First-principles data

At the PBEsol+SOC level, cubic AuSnBi (F-43m) shows a unit cell volume of 319.3 Å³ and a number of formula units Z of 4.

According to r2SCAN+SOC, NbMoRh2Al4 (P-4m2) has a unit cell volume (Z = 1) of 119.7 Å³.

According to optB88-vdW, tetragonal Li2CaZrAs4 (P4mm) has a unit cell volume (8 atoms) of 156.2 Å³.

At the MACE-MPA-0 (machine-learned potential) level, monoclinic Ge2Sb2Se2Te3 (Cm) shows a unit cell volume of 551.5 Å³, a number of formula units Z of 2 and a volume per atom of 30.64 Å³.

At the HSE12s level, hexagonal Hf6GaBi2 (P-62m) shows a unit cell volume of 198.8 Å³, a number of atoms in the cell of 9 and a volume per atom of 22.09 Å³.

According to DFT-LDA, monoclinic CdI3 (C2) (remark: doubtful: it relaxed to a cell whose proportions differ from the given one's by over 8%) has a unit cell volume (16 atoms) of 588.7 Å³ and a volume per atom of 36.79 Å³.

At the DFT-LDA level, ZnGeN2 (P-6m2) shows a unit cell volume of 49.12 Å³ and a number of formula units Z of 1.

According to DFT (r2SCAN), orthorhombic SrCaPtZn (Amm2) has a unit cell volume of 211.9 Å³ and a number of atoms in the cell of 8.

According to MACE-MPA-0 (machine-learned potential), orthorhombic Zr4NO (Cmmm) has a unit cell volume of 196.3 Å³ and a number of formula units Z of 2.

At the SevenNet-0 (machine-learned potential) level, cubic ScAg4Al (F-43m) shows a unit cell volume of 459.9 Å³ and a number of formula units Z of 4.

According to DFT (PBE), trigonal Ga2AlAsSb2 (P3m1) has a unit cell volume of 167.9 Å³ and a number of formula units Z of 1.

According to DFT (PBEsol), PtS (F-43m) has a unit cell volume (Z = 4) of 152.1 Å³.

At the DFT (r2SCAN) level, rhombohedral Ag7Nb8O24 (R3) shows a unit cell volume (hexagonal axes) of 1594 Å³ and a number of atoms in the cell of 117.

According to DFT (r2SCAN), Ag2SiS3 (P21/c) has a unit cell volume of 514.3 Å³ and a number of atoms in the cell of 24.

At the r2SCAN+SOC level, hexagonal Na2Ag2GeSn (P-6m2) shows a unit cell volume (6 atoms) of 124.9 Å³.

At the MACE-MPA-0 (machine-learned potential) level, trigonal NiIn2 (P-3m1) shows a unit cell volume of 60.98 Å³ and a number of formula units Z of 1.